Task: estimate the r2SCAN meta-GGA result for β-MgMoO4 [C2/m].
Answer: K<sub>0</sub> 94 GPa

Q: What does r2SCAN meta-GGA give for AgH<sub>2</sub>As<sub>3</sub>O<sub>9</sub> [P-1]?
A: The K<sub>0</sub> is 43 GPa.

Q: What does r2SCAN meta-GGA give for Sc<sub>3</sub>ZrC<sub>2</sub>Te<sub>2</sub> [P3m1]?
A: The K<sub>0</sub> is 114 GPa.

Q: What does r²SCAN+rVV10 give for Cu2ZnMnTe4 [I-42m]?
A: The K<sub>0</sub> is 53 GPa.

Q: What does r²SCAN+rVV10 give for K3WO(SH)S3 [Pmn21]?
A: The K<sub>0</sub> is 22 GPa.

Task: estimate the DFT (PBEsol) result for ZrNiZnAl [P-6m2].
Answer: K<sub>0</sub> 138 GPa

Q: What does r²SCAN+U give for BaLaSmCuO<sub>5</sub> [Cmmm]?
A: The K<sub>0</sub> is 131 GPa.

Q: What does r2SCAN meta-GGA give for Sm<sub>2</sub>ReC<sub>2</sub> [Pnma]?
A: The K<sub>0</sub> is 122 GPa.

Q: What does r2SCAN meta-GGA give for Sc<sub>4</sub>NS<sub>3</sub> [Cmmm]?
A: The K<sub>0</sub> is 119 GPa.

Q: What does r²SCAN+rVV10 give for Y<sub>5</sub>SnBi<sub>4</sub> [I4/m]?
A: The K<sub>0</sub> is 60 GPa.

Task: estimate the r²SCAN+U result for CrRhSnO6 [P42nm].
Answer: K<sub>0</sub> 224 GPa

Task: estimate the r²SCAN+rVV10 result for CdAl2Cl8 [Pc].
Answer: K<sub>0</sub> 14 GPa